{"formula": "η-Hf3N2", "sg": "R-3m", "xc": "r²SCAN", "rigidity modulus [GPa]": 152, "elastic modulus (E) [GPa]": 371}